Simulation summary

Crystal, Space group, Functional, Remark, Magnetic moment [μB/formula unit]
orthorhombic Ag2Co3Rh, No. 38, r2SCAN meta-GGA, another spin order may be lower, 6.74